Task: estimate the r2SCAN+rVV10 result for ZnCaSrAs$_{2}$ (No. 36) (at 300 kelvin).
Answer: phonon frequency below which 50% of the heat is carried 49 cm-1 and phonon frequency below which 90% of the heat is carried 136 cm-1

Task: estimate the r2SCAN+U result for VOF (P21) (at 600 K).
Answer: phonon frequency below which 50% of the heat is carried 102 cm-1 and phonon frequency below which 90% of the heat is carried 220 cm-1

Q: What does r²SCAN give for SnAl$_{4}$O$_{7}$ (No. 31) (at 600 kelvin)?
A: The phonon frequency below which 50% of the heat is carried is 52 cm-1 and the phonon frequency below which 90% of the heat is carried is 332 cm-1.

Q: What does r2SCAN+rVV10 give for MnNa$_{6}$Te$_{4}$ (No. 186) (at 300 kelvin)?
A: The phonon frequency below which 50% of the heat is carried is 24 cm-1 and the phonon frequency below which 90% of the heat is carried is 60 cm-1.

Task: estimate the r²SCAN result for IrLiK$_{3}$O$_{4}$ (No. 15) (at 300 kelvin).
Answer: phonon frequency below which 50% of the heat is carried 46 cm-1 and phonon frequency below which 90% of the heat is carried 203 cm-1

Task: estimate the r2SCAN+U result for CoLa$_{2}$GeO$_{6}$ (No. 14) (at 300 kelvin).
Answer: phonon frequency below which 50% of the heat is carried 52 cm-1 and phonon frequency below which 90% of the heat is carried 219 cm-1

Task: estimate the r2SCAN+rVV10 result for Sn$_{2}$BeMgAs$_{4}$ (No. 82) (at 600 kelvin).
Answer: phonon frequency below which 50% of the heat is carried 40 cm-1 and phonon frequency below which 90% of the heat is carried 91 cm-1

Q: What does r²SCAN give for Sr$_{2}$CuP$_{2}$O$_{8}$ (No. 12) (at 600 kelvin)?
A: The phonon frequency below which 50% of the heat is carried is 65 cm-1 and the phonon frequency below which 90% of the heat is carried is 336 cm-1.

Q: What does r2SCAN+U give for FeBa$_{2}$As$_{2}$O$_{6}$ (No. 12) (at 300 kelvin)?
A: The phonon frequency below which 50% of the heat is carried is 38 cm-1 and the phonon frequency below which 90% of the heat is carried is 145 cm-1.

Q: What does r2SCAN+rVV10 give for SnZnSbAs (No. 24) (at 600 kelvin)?
A: The phonon frequency below which 50% of the heat is carried is 35 cm-1 and the phonon frequency below which 90% of the heat is carried is 84 cm-1.

Q: What does r2SCAN+rVV10 give for BiIn2Te4 (P4/nnc) (at 600 K)?
A: The phonon frequency below which 50% of the heat is carried is 21 cm-1 and the phonon frequency below which 90% of the heat is carried is 73 cm-1.

Task: estimate the r2SCAN+rVV10 result for ScY$_{2}$LaSe$_{6}$ (No. 146) (at 600 kelvin).
Answer: phonon frequency below which 50% of the heat is carried 28 cm-1 and phonon frequency below which 90% of the heat is carried 110 cm-1

Task: estimate the r²SCAN result for RuSnSbO$_{6}$ (No. 102) (at 600 kelvin).
Answer: phonon frequency below which 50% of the heat is carried 93 cm-1 and phonon frequency below which 90% of the heat is carried 212 cm-1

Q: What does r2SCAN+rVV10 give for Ba$_{3}$SeS$_{2}$ (No. 71) (at 600 kelvin)?
A: The phonon frequency below which 50% of the heat is carried is 40 cm-1 and the phonon frequency below which 90% of the heat is carried is 85 cm-1.

Task: estimate the r²SCAN result for GdY3O6 (C2) (at 600 K).
Answer: phonon frequency below which 50% of the heat is carried 55 cm-1 and phonon frequency below which 90% of the heat is carried 101 cm-1

Q: What does r²SCAN give for YLiKF$_{5}$ (No. 14) (at 300 kelvin)?
A: The phonon frequency below which 50% of the heat is carried is 49 cm-1 and the phonon frequency below which 90% of the heat is carried is 169 cm-1.